Ba₃BiSn₂O₉ (P3̄m1, #164) by DFT (r2SCAN) -> luminous transmittance of a 10 nm thick film 86 %, width of the hyperbolic region 0.53 eV, average interband dielectric loss factor ε″ over the 800–2500 nm band 0.00
Y5NS4 (I4/mmm) by DFT (r2SCAN) -> luminous transmittance of a 10 nm thick film 73 %, width of the hyperbolic region 0.00 eV, average interband dielectric loss factor ε″ over the 800–2500 nm band 11
BaAg₃ (Pmmn, #59) by DFT (r2SCAN) -> luminous transmittance of a 10 nm thick film 43 %, width of the hyperbolic region 0.00 eV, average interband dielectric loss factor ε″ over the 800–2500 nm band 28
3R-CaSi₂ (R3̄m, #166) by DFT (r2SCAN) -> luminous transmittance of a 10 nm thick film 31 %, width of the hyperbolic region 0.06 eV, average interband dielectric loss factor ε″ over the 800–2500 nm band 2.1
CaYSc₂Se₄ (P2/m, #10) by DFT (r2SCAN) -> luminous transmittance of a 10 nm thick film 82 %, width of the hyperbolic region 0.00 eV, average interband dielectric loss factor ε″ over the 800–2500 nm band 10
Sc₃Hf₂ZrN₆ (C2/m, #12) by DFT (r2SCAN) -> luminous transmittance of a 10 nm thick film 90 %, width of the hyperbolic region 0.00 eV, average interband dielectric loss factor ε″ over the 800–2500 nm band 2.3
Ca₅Mg (P4/mmm, #123) by DFT (r2SCAN) -> luminous transmittance of a 10 nm thick film 64 %, width of the hyperbolic region 0.00 eV, average interband dielectric loss factor ε″ over the 800–2500 nm band 21
RbI₂Br₄ (Fddd, #70) by r2SCAN+rVV10 -> luminous transmittance of a 10 nm thick film 85 %, width of the hyperbolic region 1.58 eV, average interband dielectric loss factor ε″ over the 800–2500 nm band 0.62
Fr₂NaI (P4/mmm, #123) by r2SCAN+rVV10 -> luminous transmittance of a 10 nm thick film 89 %, width of the hyperbolic region 0.80 eV, average interband dielectric loss factor ε″ over the 800–2500 nm band 8.1
BaCu₆As₄ (I4/mmm, #139) by DFT (r2SCAN) -> luminous transmittance of a 10 nm thick film 76 %, width of the hyperbolic region 0.00 eV, average interband dielectric loss factor ε″ over the 800–2500 nm band 28